Computed values

When Sr2BiNbO6 [P4/mmm, No. 123] is calculated with PBE, the volume of the conventional unit cell is 155.7 Å³ and the number of formula units Z is 1.

We ran r2SCAN+rVV10 on TiS2 [R-3m] and found that its unit-cell volume (hexagonal axes, 9 atoms) is 190.4 Å³.